Simulation summary

| compound | space group | case | theory | result |
|---|---|---|---|---|
| CaCuP | P63/mmc | - | PBEsol | lowest zone-center optical phonon frequency (negative if imaginary) 103.9 cm^-1; direction-averaged CLTE at 300 K 12.76 ppm/°C; Grüneisen constant γ at 300 K 1.371; constant-pressure heat capacity (Cp) at 300 K 70.17 J/(mol K); S at 298.15 K 88.14 J/(mol K) |
| TaNbC2 | R-3m, no. 166 | - | r2SCAN, harmonic | edge wavenumber ratio ν_high/ν_low for the first gap in the r2SCAN lattice vibration spectrum (1 in the absence of a gap) 2.32; r2SCAN ZPE 69.7 meV per atom; r2SCAN phonon entropy S_ph(298 K) 78.4 J/(mol K) |
| Mg4PdCu | I422 | - | r²SCAN | energy above hull (E_hull) 8 meV per atom; cohesive energy (E_coh) 2.78 eV per atom; D(E_F) 0.41 per eV per atom; bare linear specific-heat coefficient γ_b 5.82 mJ/(mol K²); density ρ 4.04 g cm⁻³ |
| LuCu4Al8 | I4/mmm, no. 139 | - | r²SCAN | energy above hull (E_hull) 3 meV per atom; cohesive energy (E_coh) 4.06 eV per atom; D(E_F) 0.26 per eV per atom; bare linear specific-heat coefficient γ_b 7.8 mJ/(mol K²); density ρ 5.58 g cm⁻³ |
| In4Sb3As | P-43m, no. 215 | - | r2SCAN+rVV10 | mean atomic volume V_at (T = 300 K) 33.15 Å^3/atom; ρ(300 K) 5.63 g cm⁻³; static bulk modulus 49 GPa; bulk modulus B at 0 K 48 GPa; bulk modulus B at 300 K 48 GPa; isobaric heat capacity at 300 K 192.8 J/(mol K) |
| NbCuSi | Pnma, no. 62 | element: Cu | r2SCAN, harmonic, at constant volume | r2SCAN harmonic phonon heat capacity at 298 K 66.0 J/(mol K) |
| Ta2Mn3Al | P4/mmm, no. 123 | (110) plane strained biaxially by -2.4% | PBEsol+DMFT | γ_el 27.420 mJ/(mol K²) |
| Sc2Ni2In | P4/mbm, no. 127 | - | r²SCAN | energy above hull (E_hull) 14 meV per atom; cohesive energy (E_coh) 4.48 eV per atom; D(E_F) 0.53 per eV per atom; bare linear specific-heat coefficient γ_b 6.25 mJ/(mol K²); density ρ 6.33 g cm⁻³ |
| BaLa5 | P4/mmm, no. 123 | - | r²SCAN | cohesive energy (E_coh) 3.56 eV per atom; D(E_F) 1.17 per eV per atom; bare linear specific-heat coefficient γ_b 16.50 mJ/(mol K²); density ρ 5.61 g cm⁻³ |
| Ca2Cd15Al2Si6O32 | P-1, no. 2 | - | r2SCAN, harmonic, at constant volume | r2SCAN harmonic phonon heat capacity at 298 K 1066 J/(mol K) |
| MgAu2 | I4/mmm, no. 139 | - | r²SCAN | energy above hull (E_hull) 8 meV per atom; cohesive energy (E_coh) 3.32 eV per atom; D(E_F) 0.29 per eV per atom; bare linear specific-heat coefficient γ_b 2.04 mJ/(mol K²); density ρ 13.17 g cm⁻³; spin-orbit-corrected formation energy per atom -0.469 eV per atom |
| VNi8(110) | I4/mmm, no. 139 | thickness t = 10.4 Å | PBEsol+DMFT | γ_el 72.756 mJ/(mol K²) |
| titanium monofluoride (TiF) | R-3m, no. 166 | - | PBEsol+DMFT | γ_el 1.630 mJ/(mol K²) |
| Ag2HfTe3 | C2/m | - | r2SCAN, harmonic, at constant volume | r2SCAN harmonic phonon heat capacity at 298 K 146.4 J/(mol K) |
| Cr2PdAu6 | C2/m | - | r²SCAN | energy above hull (E_hull) 0.0 meV per atom; cohesive energy (E_coh) 3.63 eV per atom; D(E_F) 0.31 per eV per atom; bare linear specific-heat coefficient γ_b 6.48 mJ/(mol K²); density ρ 15.4 g cm⁻³; spin-orbit-corrected formation energy per atom -0.127 eV per atom |
| Ni2Pd5Pt2 | C2/m, no. 12 | - | r²SCAN | energy above hull (E_hull) 46 meV per atom; cohesive energy (E_coh) 4.59 eV per atom; D(E_F) 1.05 per eV per atom; bare linear specific-heat coefficient γ_b 22.14 mJ/(mol K²); density ρ 13.44 g cm⁻³; spin-orbit-corrected formation energy per atom -0.016 eV per atom |